We ran r2SCAN with HSE06 band edges on Li_{Sr} in monoclinic Sr₂ZnWO₆ (remark: The perfect crystal gains by a distortion that a defect or a carrier set off in another calculation, so it is probably unstable at 0 K, and these numbers are for the undistorted form) and found that its transition level above valence band (+1/-1) is 0.93 eV and its transition level below conduction band (+1/-1) is 3.65 eV.

When Ga on Si's site next to Ti on Si's site in 4H-SiC [P63mc] is calculated with r²SCAN, the transition level above valence band (0/-1) is 0.07 eV.

When V_{B} in Ag2 B1 In1 Se4 [I4̄] is calculated with r2SCAN with HSE06 band edges (remark: further charges may be stable), the transition level above valence band (+1/0) is 0.12 eV and the transition level below conduction band (+1/0) is 1.39 eV.

When F_{Se} in ordered RbSbSe₁.₅S₀.₅ [P1] (site 1a at 0.8 0.63 0.46) is calculated with r2SCAN+rVV10 with HSE06 band edges, the transition level above valence band (+1/-1) is 1.38 eV and the transition level below conduction band (+1/-1) is 0.77 eV.

We ran r2SCAN with HSE06 band edges on N_{Se} in Rh1 Sb1 Se1 [P2₁3] and found that its transition level above valence band (+1/0) is 0.19 eV, its transition level below conduction band (+1/0) is 1.00 eV, its transition level above valence band (0/-1) is 0.55 eV and its transition level below conduction band (0/-1) is 0.64 eV.

When interstitial N in CdCN2 [R-3m] is calculated with HSE06, the transition level above valence band (0/-1) is 1.94 eV, the transition level below conduction band (0/-1) is 1.69 eV, the transition level above valence band (-1/-3) is 2.62 eV and the transition level below conduction band (-1/-3) is 1.01 eV.

When Oᵢ in La1 O4 Ta1 [Cmc2₁] is calculated with HSE06 (remark: further charges may be stable; The perfect crystal gains by a distortion that a defect or a carrier set off in the larger supercell, so it is probably unstable at 0 K, and these numbers are for the undistorted form), the transition level above valence band (0/-2) is 2.32 eV and the transition level below conduction band (0/-2) is 2.64 eV.

When a Mg_{Hf}-Ta_{Hf} pair in polar orthorhombic HfO₂ [Pca2₁] is calculated with PBE0 (remark: some electrons of Mg_Hf–Ta_Hf(-6) may be the host's own; Mg_Hf–Ta_Hf(-6) may not be converged; some electrons of Mg_Hf–Ta_Hf(-7) may be the host's own; Mg_Hf–Ta_Hf(-7) may not be converged), the transition level above valence band (-6/-7) is 6.44 eV.